With r2SCAN meta-GGA, we obtain for ordered Hf₀.₅Ti₀.₅O₂ [#109] a conventional cell volume (24 atoms) of 275.5 Å³.

With MACE-MPA-0 (machine-learned potential), we obtain for Au₃Cu₃Pt₂ [#10] a conventional cell volume of 123.2 Å³ and a number of atoms in the cell of 8.

Calculations on rock-salt aluminum antimonide with HSE03 yield a conventional cell volume (8 atoms) of 186.5 Å³.

With r2SCAN meta-GGA, we obtain for Na4Be4As3P [I4mm] a conventional cell volume of 404.4 Å³ and a number of atoms in the cell of 24.

Calculations on ZnSnAs2 [P-4m2] with DFT-LDA yield a conventional cell volume of 99.56 Å³, a number of atoms in the cell of 4 and a volume per atom of 24.89 Å³.

Calculations on Zr₃CO₄ [#166] with r2SCAN+rVV10 yield a conventional cell volume (hexagonal axes) of 554.4 Å³ and a number of formula units Z of 6.

With r2SCAN meta-GGA, we obtain for Ta₂ZrC₃ [#15] a conventional cell volume (Z = 4) of 280.0 Å³.

Calculations on Al₂GaInN₃P [#46] with DFT (PBEsol) yield a conventional cell volume (Z = 4) of 445.9 Å³ and a volume per atom of 13.93 Å³.